Simulation summary

We ran DFT (LDA) on an Ag-for-Zn substitution in magnesium mercury zinc telluride MgHg<sub>2</sub>ZnTe<sub>4</sub> (P3m1, #156) (1-in-4 replacement) and found that its computed energy separation between the highest filled and lowest empty states is 0.000 eV.

We ran DFT-PBEsol on In4Al3As4Sb3 (Imm2) and found that its computed energy separation between the highest filled and lowest empty states is 0.071 eV.

We ran HSEsol on a Co-for-Li substitution (site 2 of 5) in lithium tungsten oxide Li<sub>4</sub>WO<sub>5</sub> (P-1, #2) (1-in-16 replacement) and found that its computed energy separation between the highest filled and lowest empty states is 1.695 eV, its cell spin magnetic moment is 2 μ_B and its largest single-site spin moment (m<sub>max</sub>) is 2.187 μ_B.

We ran DD-RSH-CAM on Ru substituting for Bi in Bi2O2Se (I4/mmm) (10% Ru) and found that its computed energy separation between the highest filled and lowest empty states is 1.018 eV, its cell spin magnetic moment is 3 μ_B and its largest single-site spin moment (m<sub>max</sub>) is 2.626 μ_B.

We ran DFT-HSE06 on a neutral P vacancy (site 1 of 2) in B<sub>4</sub>P<sub>3</sub>Sb (Amm2, #38) (64-atom simulation cell) (remark: doubtful: the moment doesn't fit the electron count, so bands are partly filled on this k-mesh) and found that its computed energy separation between the highest filled and lowest empty states is 0.000 eV, its cell spin magnetic moment is 0.750 μ_B and its largest single-site spin moment (m<sub>max</sub>) is 0.172 μ_B.